DFT results

According to DFT (PBEsol), Pd₈SbSe₂(110) (C2/m, no. 12) (7.7 Å film) has a surface energy of 1.19 J/m². According to DFT (r2SCAN), CdSb-type zinc monoarsenide(010) (terminated by Zn over As) has a surface energy of 0.60 J/m². According to DFT (r2SCAN), CoCsF₆(111̄) (R3̄m, no. 166) has a surface energy of 0.07 J/m². According to DFT (r2SCAN), Pb₂Ca₃Sr₃O₈(123̄2) (R3m, no. 160) has a surface energy of 0.58 J/m². According to DFT (r2SCAN), Pd₄Mo(0001) (R3̄m, no. 166) has a surface energy of 1.37 J/m². At the DFT (r2SCAN) level, In₂IrRh(210) (Fm3̄m, no. 225) shows a surface energy of 1.46 J/m². According to r²SCAN+rVV10, Bi₈Se₃(011̄2) (R3̄m, no. 166) (terminated by half a plane of Se over Bi) has a surface energy of 0.64 J/m². According to DFT (r2SCAN), AlMg₃N(100) (Pm3̄m, no. 221) has a surface energy of 0.84 J/m². At the DFT (r2SCAN) level, the (10-1) surface of LaMo2SbO9 (C2/c) (ending in Sb over half a plane of O, O, O, Mo, half a plane of O and MoO) shows a surface energy of 0.38 J/m². At the DFT (PBEsol) level, Pt₂ZrSi₂(100) (P4/nmm, no. 129) (5.8 Å film) shows a surface energy of 1.97 J/m². At the DFT (r2SCAN) level, BiSn₂Au₆(001) (C2/c, no. 15) (3.5 Å film) shows a surface energy of 0.63 J/m². At the DFT (r2SCAN) level, Fe₉Sc₂Th(011̄2) (R3̄m, no. 166) shows a surface energy of 2.01 J/m². At the PET-OMAD-S (machine-learned potential) level, ordered PbS₀.₂₅Se₀.₇₅(100) (P2₁/m, no. 11) (8.6 Å film) shows a surface energy of 0.33 J/m². At the DFT (r2SCAN) level, V₂TiBaO₈(101̄2) (P3̄m1, no. 164) (terminated by O over O) shows a surface energy of 0.48 J/m². According to DFT (r2SCAN), Rh₂La₃(213̄1) (R3̄, no. 148) has a surface energy of 0.80 J/m². According to DFT (r2SCAN), SnAg₃(101) (I4/mmm, no. 139) (terminated by half a plane of Ag over Ag and Sn) has a surface energy of 0.79 J/m². According to DFT (r2SCAN), CdCuZr(001) (P4/nmm, no. 129) has a surface energy of 0.85 J/m². According to DFT (r2SCAN), the (211) surface of CsHgSb (Pbca) has a surface energy of 0.19 J/m². At the SevenNet-l3i5 (machine-learned potential) level, PtY₅S₄(100) (I4/mmm, no. 139) (5.9 Å film) shows a surface energy of 0.93 J/m². According to DFT (r2SCAN), the (210) surface of Al2CS (Pna21) has a surface energy of 1.49 J/m². At the DFT (r2SCAN) level, the (110) surface of Ti2TaFe (P4/mmm) (6.3 Å film) shows a surface energy of 2.37 J/m². At the DFT (r2SCAN) level, the (01-12) surface of Ca10Al6Ge9 (R-3m) (ending in Al over Ge) shows a surface energy of 0.91 J/m². According to DFT (r2SCAN), FeMnCaP₂(001) (I4̄m2, no. 119) (terminated by half a plane of Ca over P) has a surface energy of 0.69 J/m². At the DFT (r2SCAN) level, InZn₁₀Ca(100) (I4₁/amd, no. 141) (remark: perhaps lowered by a distortion) shows a surface energy of 0.91 J/m². According to DFT (r2SCAN), the (111) surface of SrNbO3 (Pnma) has a surface energy of 1.50 J/m². According to DFT (r2SCAN), the (10-10) surface of RhB (P63/mmc) (ending in Rh over 2 B) has a surface energy of 2.57 J/m². According to r²SCAN+rVV10, Ba₆Sb₃O(110) (Cmc2₁, no. 36) has a surface energy of 0.47 J/m². According to r²SCAN+rVV10, the (031) surface of ZnNiP2S6 (P21) has a surface energy of 0.38 J/m². According to r²SCAN+rVV10, CuNaS₂(112̄) (P2₁/c, no. 14) (remark: may be polar) has a surface energy of 0.46 J/m². At the DFT (r2SCAN) level, a (010) slab of Zr(SeO₃)₂ (zirconium selenite) (P2₁/c, no. 14) (terminated by O over O) shows a surface energy of 0.36 J/m². At the DFT (r2SCAN) level, Co₅MnGe₃(112̄2) (P6₃/mcm, no. 193) shows a surface energy of 1.38 J/m². At the r²SCAN+rVV10 level, DyNaSe₂(101̄4) (R3̄m, no. 166) (terminated by DyNaSe2 over DyNaSe2) shows a surface energy of 0.57 J/m².